K2MgGeTe4 (space group No. 121) by r²SCAN+rVV10 -> field gradient Vzz (K) 1.73 ×10²¹ V/m², field gradient's asymmetry (K) 0.42, quadrupole coupling size (K) 2.52 MHz, highest NQR line (K) 1.30 MHz, field gradient Vzz (Mg) -0.63 ×10²¹ V/m², field gradient's asymmetry (Mg) 0.00